DFT results

1. rock-salt CdO(100)/hexagonal WSe2(0001) junction: r2SCAN+rVV10 with HSE06 band edges valence offset (film less substrate) -0.459 eV, conduction offset (film less substrate) -0.996 eV
2. Fm-3m CaTe(100) on F-43m ScPtSb(100): r2SCAN+rVV10 with HSE06 band edges valence offset (film less substrate) -1.77 eV, conduction offset (film less substrate) -0.526 eV
3. rock-salt NaI(100)/tetragonal HgCdTe2(001) [zincblende (100)] junction: r2SCAN+rVV10 with HSE06 band edges valence offset (film less substrate) -1.34 eV, conduction offset (film less substrate) 2.70 eV
4. tetragonal CdSnAs2(101)/cubic HfPdSn(110) junction: r2SCAN+rVV10 with HSE06 band edges valence offset (film less substrate) -0.19 eV, conduction offset (film less substrate) -0.58 eV
5. Pm-3m LaAlO3(110) on I-43d Bi4Si3O12(110): r2SCAN+rVV10 with HSE06 band edges valence offset (film less substrate) 0.232 eV
6. orthorhombic ZnGeN2(010)/rhombohedral Bi2Te3(0001) junction: r2SCAN+rVV10 with HSE06 band edges valence offset (film less substrate) -0.832 eV, conduction offset (film less substrate) 2.17 eV
7. C2/m HgCdO2(11-1) on Pm-3m K3OI(110): r2SCAN+rVV10 with HSE06 band edges valence offset (film less substrate) -1.27 eV, conduction offset (film less substrate) -1.78 eV
8. tetragonal CdSiAs2(101)/tetragonal AgGaSe2(101) junction, coincidence cell 2: r2SCAN+rVV10 with HSE06 band edges (remark: this method missed its lab check) valence offset (film less substrate) 0.79 eV, conduction offset (film less substrate) 0.85 eV
9. orthorhombic BaCu2Se2(100)/tetragonal BaTiO3(110) junction: r2SCAN+rVV10 with HSE06 band edges valence offset (film less substrate) 3.09 eV, conduction offset (film less substrate) 1.50 eV
10. Amm2 BaTiO3(010) on P213 RuSi(110): r2SCAN+rVV10 with HSE06 band edges valence offset (film less substrate) -3.14 eV, conduction offset (film less substrate) -0.32 eV
11. rhombohedral MoS2(0001)/rhombohedral RbYS2(0001) junction: r2SCAN+rVV10 with HSE06 band edges valence offset (film less substrate) -0.574 eV, conduction offset (film less substrate) -2.38 eV
12. tetragonal Ba2SnO4(001)/zircon-type CaCrO4(101) junction: r2SCAN+rVV10 with HSE06 band edges valence offset (film less substrate) 1.36 eV, conduction offset (film less substrate) 2.22 eV